Computed values

Compound; Space group; Theory; Result
BaMnSi₂O₆; No. 4; r2SCAN+U; "unit cell volume 276.2 Å³; number of formula units Z 2"
CaPd₂Tl; No. 194; PBE; "unit cell volume 170.5 Å³; number of atoms in the cell 8"
SrCa₁₀Ag₃; No. 225; r2SCAN; unit cell volume (Z = 8) 4209 Å³
ZnTiSb₂O₆; No. 146; r2SCAN+rVV10; unit cell volume (hexagonal axes, Z = 3) 450.9 Å³